- Li₂Ag₂SO (space group Immm, #71): DFT (r2SCAN) unit cell volume 411.5 Å³, number of atoms in the cell 24
- Ag₄SiGeTe₆ (space group Cm, #8): N12 unit cell volume 728.6 Å³, number of formula units Z 2
- SnPt₃S₆Se₂ (space group P3m1, #156): GFN1-xTB (tight binding) (remark: doubtful: it relaxed to a cell whose proportions differ from the given one's by over 8%) unit cell volume (Z = 1) 204.0 Å³, volume per atom 17.00 Å³
- SrMgZrPt₂ intermetallic (space group I4̄m2, #119): hybrid DFT (HSE06) unit cell volume 227.3 Å³, number of atoms in the cell 10
- yttrium chromium nitride (Y₂CrN) (space group C2/m, #12): hybrid DFT (HSE06) unit cell volume (8 atoms) 166.7 Å³
- zirconium carbide (Zr₃C₂) (space group Fddd, #70): DFT (r2SCAN) unit cell volume (80 atoms) 1259 Å³
- BiSbTe₃ (space group C2/m, #12): r²SCAN+rVV10 unit cell volume (20 atoms) 689.0 Å³, volume per atom 34.45 Å³
- La₂Ni₃MnSn₄ intermetallic (space group P4̄m2, #115): DFT (r2SCAN) (remark: not the ground state) unit cell volume 210.9 Å³, number of formula units Z 1
- KCuGaBO4 (space group I-4): DFT (PBEsol) unit cell volume (16 atoms) 169.9 Å³
- rock-salt ScN (space group Fm-3m): DFT (LDA) unit cell volume (Z = 4) 86.87 Å³
- FeGaIn intermetallic (space group Pmmm, #47): DFT (r2SCAN) (remark: doubtful) unit cell volume (Z = 1) 54.14 Å³
- TiNbMoAl₂ intermetallic (space group P1̄, #2): PET-OMAD-S (machine-learned potential) unit cell volume (10 atoms) 158.4 Å³